DFT results

Within r²SCAN, Y₅P₄Se in C2/m is found to have a field gradient Vzz (Se) of -1.19 ×10²¹ V/m² and a field gradient's asymmetry (Se) of 0.36.
MgAg₆Au in P4/mmm was studied in r²SCAN, where its field gradient Vzz (Mg) equals -0.28 ×10²¹ V/m², its field gradient's asymmetry (Mg) equals 0.00, its quadrupole coupling size (Mg) equals 1.36 MHz and its highest NQR line (Mg) equals 0.408 MHz.